{"compound": "Hg2MnZnS2Se2", "space_group": "P1", "method": "PBEsol", "total spin moment [μB/formula unit]": 0.00}
{"compound": "B2 FeCo", "method": "PBEsol", "net magnetic moment [μB/formula unit]": 4.51}